{"formula": "Ca2GaSn2", "sg": "P4/mbm", "xc": "r2SCAN meta-GGA", "atomic volume [Å³ per atom]": 27.2}